Calculated properties

We ran r2SCAN on Ta6CrMn5 (Cmmm) and found that its spin polarization of the density of states at the Fermi level is -43 %.
When Cu2Ta4O11 (P2_1) is calculated with r²SCAN+U, the volume is 12.3 A^3/atom.
We ran r2SCAN on Sc2PdGa (Pmma) and found that its Sc 3d partial density of states at the Fermi level per eV per Sc atom is 0.65, its Pd 4d partial density of states at the Fermi level per eV per Pd atom is 0.16, its Ga 4s partial density of states at the Fermi level per eV per Ga atom is 0.023 and its Ga 4p partial density of states at the Fermi level per eV per Ga atom is 0.28.
We ran r2SCAN on Si(110) covered by Ni4B3 and found that its interfacial energy is 0.53 J/m².
When Hf3Ti2In (Cmmm) (P = 3 GPa) is calculated with r2SCAN (remark: without LO-TO splitting), the highest Γ-point phonon frequency is 236 cm⁻¹.
When Fm-3m PbTe(100) on P-4m2 HgCdTe2(001) [zincblende (100)] is calculated with r²SCAN+rVV10, the work of separation (WoS) is 0.462 J/m², the minimum atom–atom distance between film and substrate is 3.36 Å and the interface dipole is 0.0717 eV.
We ran r²SCAN + SOC on CuAlSnSe4 (I-4) (remark: The undoped crystal's own electrons and holes change the coefficient by 10 μV/K or more up to 10¹⁸ per cm³ at 900 K, and the second set's often at heavier doping and lower temperature too. Those values hang on the gap, and on giving electrons and holes the same relaxation time. r2SCAN usually makes a gap too narrow. HSE06 gives these bands a gap of 1.52 eV) and found that its thermoelectric power of the undoped crystal at 600 K is -501 μV/K and its thermoelectric power of the undoped crystal at 900 K is -332 μV/K.
When Zn2MnWN4 (I-42m) is calculated with r²SCAN and HSE06, the electronic contribution to the dielectric constant is 6.38, the ionic part of the relative permittivity is 5.94, the refraction index is 2.53, the birefringence is 0.062, the reflectance in the transparent region below the gap is 0.187 and the optical polarizability is 15.2 Å³ per formula unit.
When Li3Ru2O6 (C2/m) is calculated with r2SCAN, the per-atom electron population of the occupied Ru(4d) states is 5.8, the band center ε_4d − E_VBM of occupied Ru states is -4.45 eV, the per-atom electron population of the occupied O(2p) states is 4.9 and the band center ε_2p − E_VBM of occupied O states is -4.14 eV.
When Pmc21 InGaN2(010) [wurtzite (10-10)] on Pnma LaRhO3(110) is calculated with r²SCAN+rVV10 with HSE06 band edges, the valence band lineup (InGaN2 measured from LaRhO3) is 0.00 eV and the conduction band lineup (InGaN2 measured from LaRhO3) is -0.55 eV.
When ScCuAl2 (Cmcm) is calculated with r2SCAN, the real relative permittivity (n² − k²) at 633 nm is -0.95 and the imaginary dielectric function ε_2(633 nm) is 26.
We ran r²SCAN+rVV10 on the NbS2/monolayer MoTe2 contact and found that its rigid work of separation is 0.367 J/m², its interlayer spacing at the contact is 3.42 Å, its contact work function is 6.30 eV and its vacuum level change (sheet-covered minus bare surface) is -1.18 eV.
When Fm-3m NiSi2(110) on Fm-3m BaO(100) is calculated with r²SCAN+rVV10 with HSE06 band edges (remark: this method failed a lab check: a barrier's change between two metals on one substrate), the Schottky barrier height for electrons is 2.43 eV and the Schottky barrier height for holes is 0.795 eV.
When AgSn3Te4 (P2/c) is calculated with r²SCAN+rVV10, the Ag 4d partial density of states at the Fermi level per eV per Ag atom is 0.13, the Sn 5s partial density of states at the Fermi level per eV per Sn atom is 0.23, the Sn 5p partial density of states at the Fermi level per eV per Sn atom is 0.14, the Te 5s partial density of states at the Fermi level per eV per Te atom is 0.015 and the Te 5p partial density of states at the Fermi level per eV per Te atom is 0.50.
We ran r²SCAN+U on bismuth manganese trioxide (Cc) and found that its formation enthalpy is -1.68 eV atom⁻¹.
We ran r2SCAN on MgRh2Ge2 (I4/mmm) and found that its interband imaginary permittivity ε″ at 0.5 eV is 27, its interband imaginary permittivity ε″ at 0.75 eV is 32, its interband imaginary permittivity ε″ at 1 eV is 21, its interband imaginary permittivity ε″ at 1.25 eV is 13, its interband imaginary permittivity ε″ at 1.5 eV is 16 and its interband imaginary permittivity ε″ at 2 eV is 23.